Calculated properties

Calculations on a film of MgI2(01-11) [P-3m1] on NaErS2(10-14) [R-3m], fit 2 with r2SCAN+rVV10 with HSE06 band edges (remark: 4f levels left out) yield a VBO (MgI2 relative to NaErS2) of 0.0206 eV and a CBO (MgI2 relative to NaErS2) of 1.02 eV. Calculations on a film of CuAlSe2(101) [I-42d] on ZnSiAs2(101) [I-42d], fit 2 with r2SCAN+rVV10 with dielectric-dependent hybrid r2SCAN band edges (remark: this method missed its lab check) yield a VBO (CuAlSe2 relative to ZnSiAs2) of -0.99 eV and a CBO (CuAlSe2 relative to ZnSiAs2) of -0.21 eV. With r2SCAN+rVV10 with HSE06 band edges, we obtain for a film of SnO2(110) [P4_2/mnm] on Mg2Si(110) [Fm-3m] a VBO (SnO2 relative to Mg2Si) of -3.52 eV and a CBO (SnO2 relative to Mg2Si) of -1.20 eV. Calculations on a film of ZnSe(110) [F-43m] on Ge(110) [Fd-3m] with r2SCAN+rVV10 with HSE06 band edges yield a VBO (ZnSe relative to Ge) of -1.55 eV and a CBO (ZnSe relative to Ge) of 0.124 eV. When the interface of Ge with ZnSe is measured, the valence band offset is 1.41 eV (Ge's edge is the higher) and the conduction band offset is 0.51 eV (in size, average value, amorphous and crystalline Ge, photoemission). Calculations on P-4m2 AlInP2(001) [zincblende (100)] on F-43m ZnSe(100), fit 2 with r2SCAN+rVV10 with HSE06 band edges (remark: not checked against measurements) yield a VBO (AlInP2 relative to ZnSe) of -0.09 eV and a CBO (AlInP2 relative to ZnSe) of -0.24 eV. With r2SCAN+rVV10 with HSE06 band edges, we obtain for P-4m2 InGaP2(112) [zincblende (110)] on P21/c XeF4(10-2) a VBO (InGaP2 relative to XeF4) of 1.30 eV and a CBO (InGaP2 relative to XeF4) of -1.57 eV. With r2SCAN+rVV10 with HSE06 band edges, we obtain for P42/mnm FeGa3(001) on P-4m2 InGaAs2(100) [zincblende (110)] a VBO (FeGa3 relative to InGaAs2) of -0.20 eV and a CBO (FeGa3 relative to InGaAs2) of 0.16 eV. Calculations on P-3m1 SnS2(0001) on Fd-3m Si(111) with r2SCAN+rVV10 with HSE06 band edges yield a VBO (SnS2 relative to Si) of -1.11 eV and a CBO (SnS2 relative to Si) of 0.0600 eV.